First-principles data

AgHf2TeO8 in Cmmm by r²SCAN => vib. entropy (50 K) 18 J/(mol K), vib. entropy (100 K) 64 J/(mol K), vib. entropy (200 K) 160 J/(mol K), vib. entropy (298 K) 242 J/(mol K), vib. entropy (600 K) 421 J/(mol K), vib. entropy (1000 K) 568 J/(mol K)
double perovskite LiLa2NbO6 by r²SCAN => vib. entropy (50 K) 19 J/(mol K), vib. entropy (100 K) 61 J/(mol K), vib. entropy (200 K) 150 J/(mol K), vib. entropy (298 K) 223 J/(mol K), vib. entropy (600 K) 378 J/(mol K), vib. entropy (1000 K) 501 J/(mol K)